Calculated properties

hybrid DFT (HSE06) gives Cs2SO4 [P-3m1] a computed lowest direct bandgap of 6.67 eV. DFT (r2SCAN) gives SnHgTl2Se4 [I-42m] a ρ of 7.47 g/cc, a signed distance to the hull of all other phases (positive above) of -9 meV per atom and an E_coh per atom of 2.69 eV atom⁻¹. In the lab, it shows a density of 7.7871 g/cm³ (tetragonal, X-ray density). DFT (r2SCAN) predicts that Pa2VO6 [C2/m] has a ρ of 9.08 g/cc, an E_coh per atom of 7.30 eV atom⁻¹ and a density of states at the Fermi level of 0.29 per eV per atom. a test of r2SCAN's magnetic order (no splitting calculated) gives CrKO2 [I-42d] an average altermagnetic spin splitting (HSE06) of 0.000 eV. DFT (r2SCAN) predicts that MgTe3 [Im-3m] has a magnetic moment of 0.00 μB per atom. DFT (r2SCAN) predicts that V5OsGe2 [P-4m2] has a ρ of 9.26 g/cc, an E_coh per atom of 5.35 eV atom⁻¹ and a density of states at the Fermi level of 0.48 per eV per atom. r2SCAN, from the optical spectrum gives LiZrPd2 [P4/mmm] a plasma frequency of the conduction electrons of 4.51 eV. r2SCAN+rVV10 gives CuAgRbF5 [C2/c] a magnetic moment of 0.00 μB per atom. DFT (r2SCAN) gives cubic InP [F-43m] a directional harmonic mean hole mass ⟨1/m_h*⟩⁻¹ of 0.164 m0. In the lab, InP (F-43m) shows a hole mass of 0.6 m_e (298 K, density-of-states). DFT (PBE) predicts that 2H-ZnS (biaxial ε_∥ = -0.8%, (0001) plane) has a computed smallest direct gap of 2.087 eV. In the lab, unstrained ZnS (2H, P63mc) shows a band gap of 3.91 eV (2 K, gap at Gamma). DFT (r2SCAN) predicts that Sc4N2S3 [Pnna] has an average volume per atom of 17.2 Å^3/atom. r2SCAN with independent particles and HSE06's gap, where absorption reaches 1 per μm predicts that CuPN2 [I-42d] (remark: by direct transitions alone, 0.55 eV above the indirect gap) has an E(α = 1 μm⁻¹) of 3.84 eV.